According to r2SCAN+SOC, Ca₄N₄SeS in C2, No. 5 has an electronic density of states near the Fermi level (within about 0.4 eV) of 0.523 states/eV per atom.
At the r2SCAN level, Mg₅Au₆Al in Immm, No. 71 shows a bare Drude plasma energy of 7.75 eV, a minimum principal-axis bare plasma energy ħω_p,min of 7.28 eV, a lowest plasmon frequency of 14.83 eV, a plasmonic figure of merit −ε′/ε″ at 633 nm of 1.8, an absorptance averaged over the solar spectrum in the opaque limit of 16 % and a fraction of daylight transmitted by a 10-nm-thick film of 20 %.
According to SevenNet-0 (machine-learned potential), silicon on the aluminum site (Si_Al) (site 2 of 3) in Sr₂AuAg₃Al₄ in C222, No. 21 (1 in 12) has an energy of substitution of 0.27 eV.
According to r2SCAN+rVV10, amorphous Si-Al-O-N (cation ratio Si:Al = 82:18, N/(N+O) = 0.68) (remark: a learned potential made the glass) has a minimum thermal conductivity at 300 K (Cahill-Pohl model) of 1.5 W/m-K, a high-temperature amorphous limit of thermal conductivity (Cahill–Pohl) of 2.2 W/m-K, a longitudinal sound velocity of 9.14 km/s and a transverse sound velocity of 5.22 km/s.
At the r2SCAN level, Ti₃NiRh₂ in P4/mmm, No. 123 shows a density of 7.919 g/cm3, a nearest-neighbor distance averaged over all atoms of 2.633 angstrom, a unit-cell edge length a of 2.987 angstrom, a unit-cell edge length c of 9.588 angstrom and a mean Ni-site bond distance (CN = 12) of 2.723 angstrom.
According to BEEF-vdW, the orthorhombic Pt₃Si (001) surface (13.8 Å film) (remark: doubtful: it includes the strain energy of another functional's geometry) has a surface formation energy of 1.68 J/m^2.
At the HSE06 level, Cd₂SnGeP₃As in Cm, No. 8 shows a calculated energy gap of 0.36 eV.
At the r2SCAN level, CaZn₂(AsO₄)₂·4H₂O in Pc, No. 7 shows an energy above the convex hull of 11 meV atom⁻¹, an atomization energy per atom of 4.01 eV/atom and a density of 3.19 g/cm3.